First-principles data

r2SCAN predicts that SrPdPtSn2 (P4/nmm) has a 4d-projected local density of states at the Fermi level per eV per strontium atom of 0.38, a 4d-projected local density of states at the Fermi level per eV per palladium atom of 0.22, a 5d-projected local density of states at the Fermi level per eV per platinum atom of 0.32, a 5s-projected local density of states at the Fermi level per eV per tin atom of 0.055 and a 5p-projected local density of states at the Fermi level per eV per tin atom of 0.46.

r2SCAN gives FeNiMn2O6 (R3) (on the lattice of FeNiTi2O6) a magnetic moment per atom of 1.21 μB/atom.

r²SCAN0 predicts that CsCl-type TmAu (Pm-3m, no. 221) has a cell parameter a of 3.518 Å. Measurements on TmAu (Pm-3m) find a = 3.516 Å (CsCl type, 298 K).

r2SCAN gives Nb2P (Pnma) a computed electronic band gap of 0.00 eV.

r²SCAN+rVV10 gives Cu2ZnSnSe4 (100) with a TbMg (100) overlayer a shortest film–substrate distance of 2.63 Å and an interface dipole potential of -1.91 eV.

r2SCAN gives Co3Ir (Pmmn) a computed SOC-corrected band gap of 0.00 eV.

r2SCAN gives Zn2GeAs4 (Pnma) (at 300 K) a median phonon mean free path for heat conduction of 96 nm, a median phonon group velocity (heat-carrying modes) of 2.2 km/s and a median τ of heat-carrying phonons of 42 ps.

r2SCAN predicts that tetragonal AgCd2AlO4 (001) (I-42m, no. 121) (half a layer of Cd termination above 2 O) has a surface relaxation Δz of the outer Cd atoms (relative to the slab center, outward positive) of -0.76 Å.

r²SCAN, static, by perturbation theory gives shortite Na2Ca2(CO3)3 a d_powder(ω = 0) of 0.72 pm/V and a maximum co-polarised NLO coefficient d in the static limit of 1.18 pm/V.

r2SCAN gives the (100) surface of CaMnIrGe2 (I-4m2) (4.0 Å film) a nearest-neighbor distance averaged over all atoms of 2.591 Å, an extent of the slab's atomic coordinates along the surface normal of 3.368 Å and a closest atom–atom distance of 2.406 Å.

r2SCAN gives tetragonal GdRh4B4 (P42/nmc, no. 137) an average atomic basin volume of gadolinium from Bader analysis of 14.9 Å^3, an average atomic basin volume of rhodium from Bader analysis of 14.8 Å^3 and an average atomic basin volume of boron from Bader analysis of 7.8 Å^3.

r2SCAN predicts that monoclinic ordered Sn0.4Ge0.6 (Cm, no. 8) has a cell parameter a of 7.401 Å, a cell parameter along the b axis of 4.279 Å and a c of 17.61 Å.

r²SCAN shifted to the HSE06 gap predicts that triclinic RaAlSi5O2N7 (P1, no. 1) has a refractive index (589 nm, 32° from c) of 1.92, a refractive index n at 53° from [010] (λ = 589 nm) of 1.94 and a refractive index at 589 nm in a direction 19° from the a axis of 1.95.

r²SCAN+rVV10 gives cubic CdSe (100) with a Pd (100) overlayer a shortest film–substrate distance of 2.39 Å and an interface dipole potential of -1.06 eV.

HSE06 predicts that trigonal Rb2Tl2V2O7 (P-3m1, no. 164) has a computed electronic band gap of 3.29 eV.

r²SCAN with HSE06 band edges predicts that N on S's site in NaLuS2 (R-3m) has an acceptor level (0/−1) above Ev of 0.77 eV and an acceptor level (0/−1) below Ec of 2.51 eV.

r2SCAN predicts that orthorhombic ordered Ba0.25Sr0.75O2 (Fmmm, no. 69) (-3% uniaxial strain along [001]) has a ΔE vs. the undeformed cell of 9.597 meV/atom and an applied uniaxial stress (σ > 0 for tension) of -6.548 GPa.

PET-MAD-S 1.6 (machine-learned potential) gives rhombohedral Pt3AuBi8 (R-3, no. 148) a G_VRH of 28.05 GPa, an aggregate Young's modulus Y (VRH) of 75.59 GPa, a C11 of 116.9 GPa, a C12 of 61.83 GPa, a C13 of 66.27 GPa and a C33 of 122.2 GPa.

r²SCAN + spin-orbit coupling gives holes in the valence band of tetragonal ordered SrSe0.5S0.5 (P4/mmm, no. 123) a highest power factor normalised by the relaxation time at 600 K with a Seebeck coefficient of magnitude no less than 100 microvolts per K of 23 ×10¹⁰ W/(m K² s).

optB88-vdW gives monoclinic BiSbTe2Br2 (Pm, no. 6) a lowest optical-branch frequency at the BZ center (negative for an imaginary mode) of 48.43 cm-1.

r2SCAN predicts that CaMg2CrN4 (Pmn21) (at 300 K) has an a-axis lattice thermal conductivity of 13 W m-1 K-1, a κ_lat (b axis) of 7.9 W m-1 K-1 and a c-axis lattice thermal conductivity of 10 W m-1 K-1.

r2SCAN gives Li3PS4 (Pna21) a cell volume per atom of 20.3 Å³/atom.

r2SCAN predicts that zircon (ZrSiO4) has an implicit (volume expansion) part of the temperature derivative of the energy gap at 300 K of -0.05 meV/K, a band gap shift due to zero-point lattice expansion of -36 meV and a ΔEg(300 K) from thermal expansion (incl. zero-point) of -43 meV.

r²SCAN+rVV10 predicts that BAs (110) with a ZrGeO4 (001) overlayer, fit 2 has a work of separation per unit area of 1.41 J m⁻², a shortest film–substrate distance of 1.39 Å and an interface dipole potential of -0.489 eV.